1. ErKO2 in R-3m, #166, native Er interstitial (Er_i): HSE (remark: further charges may be stable; 4f levels left out) transition level above valence band (+3/+2) 4.31 eV, transition level below conduction band (+3/+2) 1.33 eV, transition level above valence band (+2/+1) 4.76 eV, transition level below conduction band (+2/+1) 0.88 eV
2. CaCd3(CO3)4 in R32: r²SCAN electron density of states mass 0.75 m_e, effective density of conduction states at 300 K 1.6e+19 per cm³, distance to the next conduction band 1.88 eV, hole mass 2.9 m_e, hole density of states mass 2.9 m_e, effective density of valence states at 300 K 1.2e+20 per cm³
3. Cs3EuF7 in Cm: r²SCAN mean Bader charge (Cs) 0.93 e, mean Bader charge (Eu) 2.45 e, mean Bader charge (F) -0.75 e
4. NiAs-type nickel bismuthide, (0001) surface plane, half a layer of Bi termination above Ni: r²SCAN tensile surface stress averaged over directions 1.2 N/m
5. Fm-3m Ni(110) on Pn-3m Cu2O(110): r²SCAN+rVV10 shortest distance across 1.96 Å
6. HfCu2Te3 in C2/m, #12, N-on-Te substitution (NTe), Wyckoff 4i, x = 0.08, y = 0, z = 0.82, growth conditions giving the defect its lowest formation energy: r²SCAN with HSE06 band edges formation energy with Fermi level in mid gap 1.29 eV
7. Mg3SeS2 in Immm, #71, p-type carriers: HSE06 + SOC Seebeck coefficient at 300 K (doping 1e+18 per cm³) 579 μV/K, Seebeck coefficient at 300 K (doping 1e+19 per cm³) 381 μV/K, Seebeck coefficient at 300 K (doping 1e+20 per cm³) 187 μV/K, Seebeck coefficient at 300 K (doping 1e+21 per cm³) 47 μV/K
8. MgCd4S5 in I-4, S vacancy, site 2c at 0 0.5 0.25: DD-RSH-CAM transition level above valence band (+2/0) 1.92 eV, transition level below conduction band (+2/0) 1.33 eV
9. SnCo2Ti2Te in I-42d, #122, (102) surface plane, spin polarisation off: r²SCAN surface energy 1.87 J/m²
10. InAuAg2La4 in R-3m, #166: r²SCAN volume 28.3 Å³ per atom
11. PdNb2Se2S4 in C2/m, #12, p-type carriers: r²SCAN + SOC (remark: The undoped crystal's own electrons and holes change the coefficient by 10 μV/K or more up to 10²¹ per cm³ at 300 K, up to 10²¹ at 600 K and up to 10²¹ at 900 K, and the second set's often at heavier doping and lower temperature too. Those values, of which some even have their sign reversed, hang on the overlap, and on giving electrons and holes the same relaxation time. r2SCAN can close a real gap) Seebeck coefficient at 300 K (doping 1e+20 per cm³) -8 μV/K, Seebeck coefficient at 300 K (doping 1e+21 per cm³) -17 μV/K
12. Co0.746Rh0.254 in Fm-3m, random alloy: r²SCAN mean nearest neighbour distances (Co–Co) 2.54 Å, mean nearest neighbour distances (Co–Rh) 2.57 Å, mean nearest neighbour distances (Rh–Rh) 2.64 Å
13. Ti2Cu2Tb2Ba2O11 in P4/mmm, #123: r²SCAN formation energy -2.94 eV per atom
14. scheelite-type yttrium orthovanadate in I41/a, #88, Cl-on-O substitution (Cl_O): r²SCAN with HSE06 band edges (remark: further charges may be stable) unpaired electrons (charge +1) 0.00, unpaired electrons (charge 0) 1
15. In2CaP2 in R-3m, #166: r²SCAN+rVV10 energy above hull 0.0 meV/atom, cohesive energy 3.69 eV/atom, density 4.49 g/cm³
16. Sc3As2P in P-3m1, #164: r²SCAN (remark: metallic, and in good metals electrons carry most of the heat) bulk over shear modulus 1.50, longitudinal sound speed 6.41 km/s, transverse sound speed 3.80 km/s, mean sound speed 4.21 km/s, Debye temperature 463 K, minimum lattice thermal conductivity 1.1 W/(m K)